- LaRu2SbN (space group Cmcm): r²SCAN real part of the dielectric function at 633 nm 5.3, imaginary part of the dielectric constant at a wavelength of 633 nm 22
- monoclinic Rh-Ir-Zn compound Rh$_{6}$Ir$_{2}$Zn (space group C2/m, no. 12): r²SCAN real part of the dielectric function at 633 nm -30, imaginary part of the dielectric constant at a wavelength of 633 nm 34
- tetragonal Ta-Nb-Al compound TaNb$_{14}$Al (space group P4/mmm, no. 123): r²SCAN real part of the dielectric function at 633 nm -11, imaginary part of the dielectric constant at a wavelength of 633 nm 19
- cubic scandium silicide (Sc$_{4}$Si$_{3}$) (space group I$\bar{4}$3d, no. 220): r²SCAN real part of the dielectric function at 633 nm 2.4, imaginary part of the dielectric constant at a wavelength of 633 nm 17